DFT results

Formula; Space group; Case; Method; Remark; Result
Cu2GaAlO4; P-3m1; Si_Ga; hybrid DFT (HSE06); -; "(+/0) CTL above the VBM 2.80 eV; (+/0) CTL below the CBM 0.09 eV"
palladium selenite; P21/m; V_O, Wyckoff 4f, x = 0.3, y = 0.54, z = 0.29; DD-RSH-CAM; -; "(0/-) CTL above the VBM 3.73 eV; (0/-) CTL below the CBM 0.75 eV"
baddeleyite-type hafnium oxide; -; F_O–V_Hf center; hybrid DFT (HSE06); the host may rearrange around F_O–v_Hf(-1); "(-/3-) CTL above the VBM 1.81 eV; (-/3-) CTL below the CBM 3.87 eV"
calcium selenogallate; Fddd; Ga_Se, site multiplicity 32, Wyckoff letter h, frac. coords 0.0 0.09 0.25; hybrid DFT (HSE06); further charges may be stable; "(-/2-) CTL above the VBM 2.36 eV; (-/2-) CTL below the CBM 0.67 eV"
beta-silicon nitride; -; B_Si–C_N center; hybrid DFT (HSE06); -; "(-/2-) CTL above the VBM 3.12 eV; (-/2-) CTL below the CBM 2.65 eV"
brownmillerite-type Sr2In2O5; -; Sn_In, on the 4a site, fractional coordinates 0, 0, 0.49; r2SCAN with HSE06 band edges; -; "(+/0) CTL above the VBM 2.28 eV; (+/0) CTL below the CBM 0.03 eV"
AgScP2S6; P-31c; As_S; r2SCAN+rVV10 with HSE06 band edges; -; "(+/0) CTL above the VBM 0.60 eV; (+/0) CTL below the CBM 2.36 eV; (0/-) CTL above the VBM 1.40 eV; (0/-) CTL below the CBM 1.56 eV"
LaInGeS4; P21; N on S's site, site 2a at 0.01 0.26 0.78; hybrid DFT (HSE06); -; "(+/-) CTL above the VBM 0.92 eV; (+/-) CTL below the CBM 1.25 eV"
Ag2BeGeS4; I-4; Ge_S; hybrid DFT (HSE06); -; "(2+/+) CTL above the VBM 0.21 eV; (2+/+) CTL below the CBM 2.45 eV; (+/0) CTL above the VBM 0.88 eV; (+/0) CTL below the CBM 1.78 eV; (0/-) CTL above the VBM 1.69 eV; (0/-) CTL below the CBM 0.97 eV"
Ca2ZnN2; I4/mmm; N_Zn; hybrid DFT (HSE06); -; "(3+/+) CTL above the VBM 0.42 eV; (3+/+) CTL below the CBM 1.23 eV"
Li2In2SiSe6; Cc; Sn on In's site, site 4a at 0.02 0.4 0.31; r2SCAN+rVV10 with HSE06 band edges; -; "(+/0) CTL above the VBM 1.57 eV; (+/0) CTL below the CBM 0.89 eV; (0/-) CTL above the VBM 1.82 eV; (0/-) CTL below the CBM 0.63 eV"
MgGa2SnAs4; I-42m; Tb_Mg; hybrid DFT (HSE06); 4f levels left out; "(+/0) CTL above the VBM 1.17 eV; (+/0) CTL below the CBM 0.00 eV"
CaMg(AsO4)F; C2/c; Mo on As's site; r2SCAN with HSE06 band edges; -; "(+/0) CTL above the VBM 4.55 eV; (+/0) CTL below the CBM 1.77 eV"
CaSi(BO3)2; R-3; H_i; r2SCAN with HSE06 band edges; -; "(+/-) CTL above the VBM 4.32 eV; (+/-) CTL below the CBM 3.53 eV"
2H-molybdenum disulfide; P63/mmc; Ir_Mo; hybrid DFT (HSE06); -; "(+/0) CTL above the VBM 0.50 eV; (+/0) CTL below the CBM 0.96 eV; (0/-) CTL above the VBM 0.87 eV; (0/-) CTL below the CBM 0.58 eV"
silver ditungstate; P-1; Nb_W, lattice site 2i, frac. coords [0.23, 0.79, 0.05]; r2SCAN with HSE06 band edges; further charges may be stable; "(0/-) CTL above the VBM 0.58 eV; (0/-) CTL below the CBM 2.28 eV"
Au3NbTe4; P-43m; Mo_Nb; r2SCAN+rVV10 with HSE06 band edges; -; "(+/0) CTL above the VBM 0.73 eV; (+/0) CTL below the CBM 0.85 eV; (0/-) CTL above the VBM 1.11 eV; (0/-) CTL below the CBM 0.47 eV"
Au(SeO3)Cl; P-1; Li_i; hybrid DFT (HSE06); further charges may be stable; "(+/0) CTL above the VBM 2.18 eV; (+/0) CTL below the CBM 0.57 eV"
barium aluminum niobate; Fm-3m; Tm_Ba; hybrid DFT (HSE06); "further charges may be stable; 4f levels left out"; "(+/0) CTL above the VBM 3.89 eV; (+/0) CTL below the CBM 0.59 eV"
zincblende gallium arsenide; F-43m; Ga_As–N_As center; hybrid DFT (HSE06); -; "(+/0) CTL above the VBM 0.16 eV; (+/0) CTL below the CBM 1.19 eV; (0/-) CTL above the VBM 0.51 eV; (0/-) CTL below the CBM 0.84 eV; (-/2-) CTL above the VBM 0.80 eV; (-/2-) CTL below the CBM 0.54 eV"
CuAl3P2Se2; P-4m2; Mg_Cu; r2SCAN with HSE06 band edges; -; "(+/0) CTL above the VBM 1.83 eV; (+/0) CTL below the CBM 0.08 eV"
ordered Hf0.25Zr0.75O2; I-42m; Nb_Hf; hybrid DFT (HSE06); -; "(+/0) CTL above the VBM 3.93 eV; (+/0) CTL below the CBM 1.91 eV; (0/-) CTL above the VBM 4.42 eV; (0/-) CTL below the CBM 1.42 eV"
non-crystalline O0.6667Ti0.3333; -; Zn_i, averaged over sites; DFT (r2SCAN); "the same calculation in HSE06 failed its lab check; a learned potential made the glass"; "(2+/+) CTL above the VBM 2.73 eV; (+/0) CTL above the VBM 2.96 eV"
Zn2BeO3; Imm2; Al on Zn's site; r2SCAN with HSE06 band edges; further charges may be stable; "(+/0) CTL above the VBM 3.52 eV; (+/0) CTL below the CBM 0.06 eV"
bromellite (beryllium oxide); -; O_i; r2SCAN with HSE06 band edges; further charges may be stable; "(+/0) CTL above the VBM 1.34 eV; (+/0) CTL below the CBM 8.24 eV; (0/2-) CTL above the VBM 5.68 eV; (0/2-) CTL below the CBM 3.89 eV"
BiGaIr2S6; P21/m; Mn_Ir, atomic position 2e: 0.25, 0.25, 0.75; hybrid DFT (HSE06); -; "(0/-) CTL above the VBM 0.23 eV; (0/-) CTL below the CBM 1.41 eV"
K2Ge(IO3)6; R-3; Al_Ge; r2SCAN with HSE06 band edges; -; "(0/-) CTL above the VBM 0.86 eV; (0/-) CTL below the CBM 3.66 eV"
Ca2SiSe4; Pnma; Si_i; hybrid DFT (HSE06); -; "(-/2-) CTL above the VBM 3.45 eV; (-/2-) CTL below the CBM 0.00 eV"
YPSe3S; P-1; Mg_Y; hybrid DFT (HSE06); -; "(0/-) CTL above the VBM 0.66 eV; (0/-) CTL below the CBM 1.49 eV"
CuNb13O33; C2/m; H_i; DD-RSH-CAM; By its imaginary polar vibration the perfect crystal would distort at 0 K, and these numbers are for the undistorted form; "(+/0) CTL above the VBM 3.02 eV; (+/0) CTL below the CBM 0.00 eV"
marcasite iron ditelluride; -; V_Fe; r2SCAN with HSE06 band edges; further charges may be stable; "(-/2-) CTL above the VBM 0.48 eV; (-/2-) CTL below the CBM 0.61 eV"
rutile tin dioxide; -; Ga_Sn–H_i center; hybrid DFT (HSE06); -; "(+/0) CTL above the VBM 0.27 eV; (+/0) CTL below the CBM 2.57 eV"